Computed values

Formula, Space group, System, Method, Remark, Result
LuWN₃, "Pnma, #62", -, DFT (r2SCAN), -, bulk modulus B 268 GPa
UHTe, "P6̄m2, #187", -, DFT (r2SCAN), -, volume 21.1 Å^3/atom
Ba₃GaN₃, "P6₃/m, #176", -, hybrid DFT (HSE06), -, calculated electronic band gap 1.17 eV
KMnHP₃O₁₀, "P1̄, #2", -, r2SCAN+U shifted to the HSE06 gap, -, optical absorption edge at 1 μm⁻¹ (direct transitions only) 3.17 eV; calculated onset–gap separation (E_onset − E_gap) 0.05 eV; optical absorption coefficient for vertical transitions at a wavelength of 589 nm 0.00 per μm; ideal solar cell efficiency for a 0.5 μm thick absorber with direct absorption only 2.9 %
In4Hf3PbTe4, Pm, -, HSE06+D3(BJ), -, calculated electronic band gap 0.00 eV
HfVFe, "Imma, #74", -, r2SCAN+rVV10, -, crystallographic density D_x 10.47 g cm⁻³; cohesion energy 5.69 eV per atom; total density of states (TDOS) at E_F 0.591 per eV per atom
ZnNi(CN)4, P42/mcm, -, DFT (r2SCAN), -, electron effective mass m_n* (density of states) 4.1 mₑ; effective density of states for electrons at T = 300 K 2.1e+20 cm⁻³; energy difference between the first and second conduction bands 0.00 eV; density-of-states mass m_d* for holes 23 mₑ; effective density of states in the valence band at 300 K 2.7e+21 cm⁻³; VB1–VB2 splitting 0.00 eV
AgCuAl₂O₄, "P6̄m2, #187", T = 300 K, DFT (r2SCAN), -, phonon thermal conductivity 40 W/(m·K); κ_lat without phonon-isotope scattering 41 W/(m·K); lattice thermal conductivity at a grain size of 100 nm 25 W/(m·K); phonon thermal diffusivity 14 mm²/s; isochoric heat capacity Cv 2.85 MJ/(m³ K); heat-capacity-weighted anharmonic phonon linewidth as a percentage of frequency 1.1
BiSb3Te6, Cm, -, r2SCAN+rVV10, -, number of 5s electrons per tellurium atom in filled states 1.9; centroid of the occupied Te 5s PDOS (E_VBM = 0) -11.26 eV; number of 5p electrons per tellurium atom in filled states 4.3; centroid of the occupied Te 5p PDOS (E_VBM = 0) -2.76 eV
Rb₂PI₅, "I4mm, #107", -, rMGGAC, -, calculated electronic band gap 2.33 eV
glassy Sn–O (33.3 at.% Sn and 66.7 at.% O), -, "H at the O position, site-averaged, E_F − E_VBM = 0, reservoirs: H₂ molecules and O₂ molecules", hybrid DFT (HSE06), this method failed its lab check; a learned potential made the glass; only 2 of 6 sites gave a value; the carrier often lies away from the defect, E_f (q = -1) 6.16 eV
Rh₂HfAl, "P4/mmm, #123", -, DFT (r2SCAN), -, width of the photon-energy range with hyperbolic dispersion 0.25 eV; average interband contribution to Im(ε) in the 800–2500 nm range 20
lead(IV) sulfide (PbS₂), "Pnnm, #58", -, PET-OMat-S (machine-learned potential), -, volume 28.8 Å^3/atom
Bi₁₂O₁₆F₅, "P1̄, #2", -, hybrid DFT (HSE06), -, calculated electronic band gap 1.09 eV
BSF, "P2₁/m, #11", T = 600 K, r2SCAN+rVV10, -, wavenumber below which vibrational modes carry 50% of the heat current 154 cm^-1; wavenumber below which vibrational modes carry 90% of the heat current 403 cm^-1
Ba₃MoO₆, "C2/m, #12", positive charge carriers (holes), HSE06 + SOC, -, Seebeck coefficient S at T = 300 K and doping concentration 1e+18 cm⁻³ 575 μV/K; Seebeck coefficient S at T = 300 K and doping concentration 1e+19 cm⁻³ 378 μV/K; Seebeck coefficient S at T = 300 K and doping concentration 1e+20 cm⁻³ 190 μV/K; Seebeck coefficient S at T = 300 K and doping concentration 1e+21 cm⁻³ 73 μV/K